Task: estimate the OFR2 result for Rb2CaSe2O8 (space group #166).
Answer: unit-cell volume (hexagonal axes, 39 atoms) 600.0 Å³

Q: What does r2SCAN meta-GGA give for Y4FeGa6Ge6 (space group #229)?
A: The unit cell volume is 634.8 Å³ and the number of formula units Z is 2.

Task: estimate the r2SCAN+U+rVV10 result for MnW4I14 (space group #8).
Answer: cell volume 1425 Å³ and number of atoms in the cell 38

Task: estimate the HSE06 hybrid DFT result for lead(II) oxide (space group #136).
Answer: volume of the unit cell 157.8 Å³ and number of formula units Z 4

Task: estimate the DFT (PBEsol) result for AuRhO2 (space group #166).
Answer: unit cell volume (hexagonal axes) 150.0 Å³ and number of formula units Z 3

Q: What does r2SCAN+rVV10 give for Ba5CaC12O12N12 (space group #2)?
A: The unit cell volume is 537.6 Å³ and the number of formula units Z is 1.

Q: What does r2SCAN meta-GGA give for SrCo3Ga2 (space group #191) (remark: doubtful)?
A: The unit cell volume is 97.14 Å³ and the number of atoms in the cell is 6.

Q: What does DFT (PBEsol) give for AgZnN (space group F-43m)?
A: The cell volume is 157.0 Å³ and the number of atoms in the cell is 12.

Task: estimate the r2SCAN meta-GGA result for Ce2SnO2 (space group #139).
Answer: volume of the unit cell 215.0 Å³ and number of atoms in the cell 10

Task: estimate the r2SCAN meta-GGA result for TaPtSi2 (space group P4/mmm).
Answer: volume of the unit cell (4 atoms) 58.11 Å³ and volume per atom 14.53 Å³

Q: What does r2SCAN meta-GGA give for ScFeH3 (space group #63)?
A: The cell volume V (20 atoms) is 157.4 Å³ and the volume per atom is 7.870 Å³.

Task: estimate the PET-MAD-S 1.6 (machine-learned potential) result for Al7P4SbAs2 (space group P1).
Answer: unit-cell volume (Z = 1) 312.6 Å³

Task: estimate the r2SCAN+rVV10 result for CdGeN2 (space group I-42d).
Answer: unit cell volume (Z = 4) 207.7 Å³

Q: What does HSE06+D3 give for C10H8As3O6V (space group #5) (remark: doubtful: it relaxed to a cell whose proportions differ from the given one's by over 8%)?
A: The volume of the unit cell (Z = 2) is 749.1 Å³ and the volume per atom is 13.38 Å³.

Task: estimate the MACE-MPA-0 (machine-learned potential) result for Ba2HfZrP4 (space group P2/m).
Answer: unit cell volume 198.9 Å³ and number of formula units Z 1

Task: estimate the DFT (PBE) result for CuPt2O3 (space group #139).
Answer: unit cell volume (Z = 2) 140.1 Å³

Q: What does r2SCAN meta-GGA give for V4AuAlB2 (space group #187)?
A: The conventional cell volume (Z = 1) is 101.1 Å³ and the volume per atom is 12.64 Å³.

Task: estimate the r2SCAN meta-GGA result for Os2BeSi2 (space group I4/mmm).
Answer: volume of the unit cell 121.5 Å³ and number of atoms in the cell 10

Task: estimate the r2SCAN meta-GGA result for Ti3Ga2N (space group #213).
Answer: unit cell volume (Z = 4) 319.2 Å³

Task: estimate the PET-MAD-S 1.6 (machine-learned potential) result for MoNb2CN2 (space group #139).
Answer: unit cell volume 130.5 Å³, number of atoms in the cell 12 and volume per atom 10.88 Å³

Task: estimate the r2SCAN+rVV10 result for CoO2 (space group P-31m).
Answer: volume of the unit cell 74.61 Å³, number of atoms in the cell 9 and volume per atom 8.290 Å³

Task: estimate the GFN1-xTB (tight binding) result for TiSi4C5 (space group R3m).
Answer: conventional cell volume (hexagonal axes) 338.7 Å³ and number of formula units Z 3

Q: What does r2SCAN+rVV10 give for InSe (space group R-3)?
A: The volume of the conventional unit cell (hexagonal axes, Z = 36) is 2519 Å³.

Q: What does DFT (PBE) give for double perovskite Sr2MgReO6?
A: The unit-cell volume is 251.8 Å³ and the number of atoms in the cell is 20.

Task: estimate the DFT (PBEsol) result for SrCaInN (space group #63).
Answer: unit cell volume 377.0 Å³, number of atoms in the cell 16 and volume per atom 23.56 Å³

Task: estimate the DFT (PBEsol) result for Sr2RuSnO6 (space group #124).
Answer: unit cell volume 253.0 Å³ and number of atoms in the cell 20

Q: What does HSE06 hybrid DFT give for TiTaCo2Si2 (space group #38)?
A: The volume of the unit cell (12 atoms) is 154.2 Å³.

Q: What does r2SCAN+rVV10 give for Sc2InC (space group #194)?
A: The volume of the unit cell is 147.1 Å³ and the number of atoms in the cell is 8.

Q: What does SOGGA give for CuAuAg4 (space group C2/m)?
A: The unit-cell volume is 187.8 Å³ and the number of atoms in the cell is 12.

Q: What does PET-OMat-S (machine-learned potential) give for C15 HfCo2 (space group Fd-3m)?
A: The cell volume V (24 atoms) is 323.0 Å³.

Q: What does r2SCAN meta-GGA give for CaMnHf2Se6 (space group #12)?
A: The unit cell volume is 1023 Å³ and the number of atoms in the cell is 40.

Q: What does SevenNet-0 (machine-learned potential) give for Li2MgSnSe2S2 (space group #7)?
A: The unit cell volume (Z = 2) is 393.7 Å³.